Calculated properties

We ran r2SCAN meta-GGA on Pd2IrMg6 (P-3m1) and found that its volume of the unit cell is 154.2 Å³ and its number of atoms in the cell is 9.

We ran r²SCAN+rVV10 on Sc2B3C (Pmm2) and found that its volume of the conventional unit cell (6 atoms) is 56.46 Å³.

When CaVO5As (P2_1) is calculated with r2SCAN meta-GGA, the volume of the conventional unit cell (32 atoms) is 394.2 Å³.

When SnSeTe (I2_12_12_1) is calculated with vdW-DF3-opt1 (remark: doubtful: it relaxed to a cell whose proportions differ from the given one's by over 8%), the volume of the conventional unit cell (12 atoms) is 402.2 Å³.

When NbBa2SbO6 (R3) is calculated with r2SCAN meta-GGA, the unit cell volume (hexagonal axes) is 492.6 Å³ and the number of atoms in the cell is 30.

We ran DFT-LDA on HgGeAsBi (R3m) and found that its unit cell volume (hexagonal axes, 12 atoms) is 350.0 Å³.

When Tl3Ag (Fm-3m) is calculated with PBE+D3(BJ), the volume of the conventional unit cell (Z = 4) is 421.2 Å³ and the volume per atom is 26.33 Å³.

When selenium (P3_121) is calculated with vdW-DF-cx, the unit cell volume is 72.72 Å³ and the number of atoms in the cell is 3.

We ran DFT (PBE) on Ta2LiNaO6 (R3) and found that its unit cell volume (hexagonal axes) is 347.1 Å³ and its number of formula units Z is 3.

When lanthanum tungsten nitride (Pnma) is calculated with r2SCAN meta-GGA, the unit-cell volume (Z = 4) is 253.4 Å³.

When ZrSrPI (R3m) is calculated with r2SCAN meta-GGA, the cell volume (hexagonal axes) is 331.5 Å³, the number of formula units Z is 3 and the volume per atom is 27.62 Å³.

We ran PET-OMAD-S (machine-learned potential) on AlIn2PSbAs (Pm) and found that its conventional cell volume is 327.8 Å³ and its number of formula units Z is 2.